{"formula": "orthorhombic C4N4Te", "sg": "P212121, orthorhombic", "xc": "DFT-HSE06", "calculated bandgap energy [eV]": 2.25}
{"formula": "amorphous Fe57B23Ta20 alloy", "xc": "DFT-r2SCAN", "remark": "a learned potential made the glass", "harmonic lattice specific heat CV at 500 K [J g⁻¹ K⁻¹]": 0.329, "harmonic lattice specific heat CV at 600 K [J g⁻¹ K⁻¹]": 0.335}